{"compound": "monoclinic PdSe₅", "space_group": "P2/m, monoclinic", "method": "HISS+SOC", "conventional cell volume (Z = 1) [Å³]": 132.0}
{"compound": "orthorhombic TaTi₃Co₂", "space_group": "Fmm2, orthorhombic", "method": "DFT (PBEsol)", "conventional cell volume (Z = 4) [Å³]": 345.7}
{"compound": "tetragonal Cs₂Li₄Br₅Cl", "space_group": "I-42m, tetragonal", "method": "HISS+SOC", "conventional cell volume [Å³]": 693.8, "number of atoms in the cell": 24}
{"compound": "monoclinic Li₃TlTh₂Te₆", "space_group": "C2/m, monoclinic", "method": "r2SCAN+rVV10", "conventional cell volume (Z = 2) [Å³]": 751.4, "volume per atom [Å³]": 31.31}
{"compound": "tetragonal Mg₂TeSe", "space_group": "P-4m2, tetragonal", "method": "r2SCAN meta-GGA", "conventional cell volume [Å³]": 119.4, "number of formula units Z": 1, "volume per atom [Å³]": 29.86}
{"compound": "tetragonal Ir₃Ge", "space_group": "I4/mcm, tetragonal", "method": "r2SCAN meta-GGA", "conventional cell volume (16 atoms) [Å³]": 228.5}
{"compound": "rhombohedral BaSb₂Cr₂O₈", "space_group": "R-3, rhombohedral", "method": "PBE+U", "conventional cell volume (hexagonal axes) [Å³]": 574.5, "number of formula units Z": 3}
{"compound": "orthorhombic W₂Si", "space_group": "Ibam, orthorhombic", "method": "PET-OMat-S (machine-learned potential)", "conventional cell volume (12 atoms) [Å³]": 176.8}
{"compound": "tetragonal LaCu₆Si₂", "space_group": "P4/mmm, tetragonal", "method": "r2SCAN meta-GGA", "conventional cell volume [Å³]": 131.5, "number of atoms in the cell": 9}
{"compound": "tetragonal LaCuZn₄Si₂", "space_group": "P4/mmm, tetragonal", "method": "r2SCAN meta-GGA", "conventional cell volume (Z = 1) [Å³]": 137.5}
{"compound": "monoclinic KInP₂S₇", "space_group": "C2, monoclinic", "method": "PET-OMat-S (machine-learned potential)", "conventional cell volume (22 atoms) [Å³]": 591.1, "volume per atom [Å³]": 26.87}
{"compound": "rhombohedral VCo₄Ge₂", "space_group": "R-3m, rhombohedral", "method": "r2SCAN meta-GGA", "conventional cell volume (hexagonal axes) [Å³]": 261.9, "number of formula units Z": 3}
{"compound": "hexagonal Ag₆SbBi", "space_group": "P-6m2, hexagonal", "method": "PET-MAD-S 1.6 (machine-learned potential)", "conventional cell volume [Å³]": 174.8, "number of atoms in the cell": 8}
{"compound": "zinc-blende CdSe", "space_group": "F-43m, cubic", "method": "DFT (PBEsol)", "conventional cell volume (8 atoms) [Å³]": 225.9, "volume per atom [Å³]": 28.24}
{"compound": "orthorhombic CdZn₂Te₃", "space_group": "C222₁, orthorhombic", "method": "revPBE+D3", "conventional cell volume [Å³]": 743.6, "number of formula units Z": 4}
{"compound": "hexagonal CdZnSSe", "space_group": "P6₃mc, hexagonal", "method": "r2SCAN meta-GGA", "conventional cell volume (8 atoms) [Å³]": 192.6, "volume per atom [Å³]": 24.07}
{"compound": "tetragonal Ru₂Ir₉Co", "space_group": "P4/mmm, tetragonal", "method": "SevenNet-l3i5 (machine-learned potential)", "conventional cell volume [Å³]": 170.1, "number of atoms in the cell": 12}
{"compound": "rhombohedral Au₈SF₆", "space_group": "R-3, rhombohedral", "method": "DFT (PBEsol)", "conventional cell volume (hexagonal axes) [Å³]": 713.4, "number of formula units Z": 3}
{"compound": "tetragonal SrGa₃Al", "space_group": "I4mm, tetragonal", "method": "r2SCAN meta-GGA", "conventional cell volume [Å³]": 212.9, "number of formula units Z": 2}
{"compound": "monoclinic SrTiF₅", "space_group": "C2/c, monoclinic", "method": "HSE06 hybrid DFT", "conventional cell volume (28 atoms) [Å³]": 466.4}
{"compound": "monoclinic Au₃CuSb₄", "space_group": "P2/m, monoclinic", "method": "PET-OMAD-S (machine-learned potential)", "conventional cell volume (Z = 1) [Å³]": 176.7}
{"compound": "PbGeSi8", "space_group": "R3m", "method": "DFT (PBEsol)", "conventional cell volume (hexagonal axes, 30 atoms) [Å³]": 654.4, "volume per atom [Å³]": 21.81}
{"compound": "monoclinic Sn₉As₆OSe₂", "space_group": "Cm, monoclinic", "method": "r2SCAN meta-GGA", "conventional cell volume [Å³]": 907.9, "number of formula units Z": 2, "volume per atom [Å³]": 25.22}
{"compound": "tetragonal Fe₅Pt₄Mn", "space_group": "P4/mmm, tetragonal", "method": "DFT (PBEsol)", "conventional cell volume (Z = 1) [Å³]": 131.7}